First-principles data

Cu2In3Y2 (space group C2/m, monoclinic) was studied in r²SCAN, where its elastic constant (C46) equals -4.8 GPa.
Within r²SCAN, zirconium monoarsenide (ZrAs) (space group Fm-3m, cubic) is found to have an elastic constant (C11) of 306 GPa, an elastic constant (C12) of 35.8 GPa and an elastic constant (C44) of 41.0 GPa.
Within r²SCAN, Pt2CuZn3 (space group P-3m1) (remark: elastically unstable) is found to have an elastic constant (C11) of 251 GPa, an elastic constant (C12) of 152 GPa, an elastic constant (C13) of 114 GPa, an elastic constant (C33) of 290 GPa, an elastic constant (C44) of 22.4 GPa and an elastic constant (C14) of 45.8 GPa.
H2KO6P2V (space group Cmc21, orthorhombic) was studied in r2SCAN+U, where its elastic constant (C44) equals 14.9 GPa, its elastic constant (C55) equals 14.9 GPa and its elastic constant (C66) equals 49.5 GPa.
Within r²SCAN, RbCuPdF5 (space group Pnma) is found to have an elastic constant (C11) of 32.7 GPa, an elastic constant (C12) of 32.1 GPa, an elastic constant (C13) of 22.5 GPa, an elastic constant (C22) of 104 GPa, an elastic constant (C23) of 34.1 GPa and an elastic constant (C33) of 76.5 GPa.
Ag2F8SrTi (space group P2/m, monoclinic) was studied in r²SCAN, where its elastic constant (C46) equals -3.9 GPa.
Pd5S2 (space group C2/c, monoclinic) was studied in r²SCAN, where its elastic constant (C11) equals 184 GPa, its elastic constant (C12) equals 115 GPa, its elastic constant (C13) equals 114 GPa, its elastic constant (C22) equals 156 GPa, its elastic constant (C23) equals 122 GPa and its elastic constant (C33) equals 183 GPa.
Ni2RhSc (space group P4/mmm, tetragonal) was studied in r²SCAN, where its elastic constant (C11) equals 234 GPa, its elastic constant (C12) equals 155 GPa, its elastic constant (C13) equals 131 GPa, its elastic constant (C33) equals 221 GPa, its elastic constant (C44) equals 109 GPa and its elastic constant (C66) equals 98.4 GPa.
Within r²SCAN, Ga2La2Pt (space group C2/m, monoclinic) is found to have an elastic constant (C11) of 78.4 GPa, an elastic constant (C12) of 67.1 GPa, an elastic constant (C13) of 41.9 GPa, an elastic constant (C22) of 105 GPa, an elastic constant (C23) of 67.6 GPa and an elastic constant (C33) of 93.9 GPa.
Within r2SCAN+rVV10, C16H8Cl2N2O2S2 (space group P-1, triclinic) is found to have an elastic constant (C24) of -3.0 GPa, an elastic constant (C25) of -5.6 GPa, an elastic constant (C26) of 0.3 GPa, an elastic constant (C34) of -6.6 GPa, an elastic constant (C35) of -7.4 GPa and an elastic constant (C36) of 7.6 GPa.
AuFeO (space group Cm, monoclinic) was studied in r²SCAN, where its elastic constant (C11) equals 73.0 GPa, its elastic constant (C12) equals 31.7 GPa, its elastic constant (C13) equals 36.8 GPa, its elastic constant (C23) equals 60.7 GPa and its elastic constant (C33) equals 119 GPa.
Within r²SCAN, F6GaRb3 (space group P-1, triclinic) is found to have an elastic constant (C44) of 7.9 GPa, an elastic constant (C55) of 16.3 GPa, an elastic constant (C66) of 14.6 GPa, an elastic constant (C14) of 1.6 GPa, an elastic constant (C15) of 3.4 GPa and an elastic constant (C16) of 9.6 GPa.
Ga3Sn4 (space group C2/m) was studied in r²SCAN, where its elastic constant (C46) equals 20.1 GPa.
Within r²SCAN, Au2Zn5 (space group C2/c, monoclinic) is found to have an elastic constant (C44) of 30.8 GPa, an elastic constant (C55) of 25.4 GPa, an elastic constant (C66) of 7.8 GPa, an elastic constant (C15) of 14.0 GPa, an elastic constant (C25) of -0.1 GPa and an elastic constant (C35) of 3.7 GPa.
Within r2SCAN+rVV10, C16H18N2O (space group P-1, triclinic) is found to have an elastic constant (C45) of 0.4 GPa, an elastic constant (C46) of 0.3 GPa and an elastic constant (C56) of 0.3 GPa.
Within r²SCAN, GaIn5Y6 (space group Cmmm, orthorhombic) is found to have an elastic constant (C11) of 113 GPa, an elastic constant (C12) of 16.5 GPa, an elastic constant (C13) of 57.0 GPa, an elastic constant (C22) of 114 GPa, an elastic constant (C23) of 56.3 GPa and an elastic constant (C33) of 72.7 GPa.